PBE+U predicts that BaI6O18V (P1) has a cell volume V (Z = 1) of 431.9 Å³ and a volume per atom of 16.61 Å³.